DFT results

According to DFT-PBEsol, Sc3As2S [Immm] has an incompressibility of 97 GPa.
At the DFT (r2SCAN) level, cobalt monogermanide (CoGe) [Pnma] shows a root mean square displacement (RMSD) of Co along the crystallographic a axis at 298 K of 0.058 angstrom, a u_rms(Co) along b at 298 K of 0.070 angstrom, a root mean square atomic displacement (Co, ∥ c, 298 K) of 0.062 angstrom, a root mean square displacement (RMSD) of Ge along the crystallographic a axis at 298 K of 0.062 angstrom, a u_rms(Ge) along b at 298 K of 0.066 angstrom and a root mean square atomic displacement (Ge, ∥ c, 298 K) of 0.064 angstrom.
At the r²SCAN+U level, LiMnGaF₆ [P-31c] shows a me* of 0.58 m0.
According to r²SCAN+rVV10, amorphous Al86Hf7Si7 oxide (remark: a learned potential made the glass) has a density d of 3.73 g/cm³.
According to r²SCAN with spin–orbit coupling, Sb₂TeS₅ [Cmcm] (remark: The undoped crystal's own electrons and holes change the coefficient by 10 μV/K or more up to 10¹⁹ per cm³ at 600 K and up to 10²⁰ at 900 K, and the second set's often at heavier doping and lower temperature too. Those values, of which some even have their sign reversed, hang on the gap, and on giving electrons and holes the same relaxation time. r2SCAN usually makes a gap too narrow) has an a-axis electrical conductivity per relaxation time σ/τ of the undoped material at 300 K of 0.0058 ×10¹⁸ per Ω m s, an a-axis electrical conductivity per relaxation time σ/τ of the undoped material at 600 K of 0.97 ×10¹⁸ per Ω m s, an a-axis electrical conductivity per relaxation time σ/τ of the undoped material at 900 K of 6.7 ×10¹⁸ per Ω m s, a b-axis electrical conductivity per relaxation time σ/τ of the undoped material at 300 K of 0.00020 ×10¹⁸ per Ω m s, a b-axis electrical conductivity per relaxation time σ/τ of the undoped material at 600 K of 0.026 ×10¹⁸ per Ω m s and a b-axis electrical conductivity per relaxation time σ/τ of the undoped material at 900 K of 0.16 ×10¹⁸ per Ω m s.
At the DFT (r2SCAN) level, Mg₂Au₄ZnAl [R-3m] shows an unscreened intraband plasma energy of 8.39 eV, a minimum unscreened plasma energy over polarizations of 8.13 eV, an energy of the lowest plasmon mode of 14.56 eV, a plasmonic quality factor −ε1/ε2 at 633 nm of 0.69, an αs (opaque sample) of 18 % and a T_lum (film thickness 10 nm) of 15 %.
At the DFT (r2SCAN) level, CaZnP [C2/m] (300 K) shows a frequency ω at which the normalized cumulative κL reaches 50% of 60 cm⁻¹ and a frequency ω at which the normalized cumulative κL reaches 90% of 169 cm⁻¹.
According to r²SCAN+rVV10, Cu(001) on Ca-ended CaSnO3(010) (orthorhombic perovskite structure) has an interface distance d_int of 2.21 angstrom.